Rh9IrZn2 in No. 123 was studied in r2SCAN meta-GGA, where its unit cell volume (12 atoms) equals 164.6 Å³ and its volume per atom equals 13.72 Å³. Within r2SCAN meta-GGA, CaGaC3 in P6/mmm is found to have a volume of the unit cell of 139.0 Å³, a number of atoms in the cell of 10 and a volume per atom of 13.90 Å³. Within GFN1-xTB (tight binding), Al2Ga2PAs3 in R3m is found to have a conventional cell volume (hexagonal axes) of 542.5 Å³ and a number of atoms in the cell of 24. Within DFT (PBEsol), RbAc2CuSeS3 in No. 63 is found to have a unit cell volume (32 atoms) of 913.6 Å³ and a volume per atom of 28.55 Å³.